Computed values

compound & case & theory & AMSET thermopower at 600 K for 10¹⁹ cm⁻³ hole doping [μV/K] & AMSET power factor S²σ at optimal hole doping at 600 K [μW/(cm K²)] & maximum p-type power factor along the best axis at 600 K from AMSET [μW/(cm K²)] & p-type power factor anisotropy at 600 K (AMSET, best-axis peak over worst-axis value at the same doping) & figure of merit zT at 600 K and optimal hole doping, using an assumed value of κl \\
\hline
I-Cu2WSe4 & temperature: 600, bands: hse06, carriers: holes, doping: 19 & AMSET without the carriers' screening of phonons (r2SCAN's bands fitted to HSE06's, with spin-orbit coupling) & 469 & 26.4 & 36.2 & 4.9 & 1.07 \\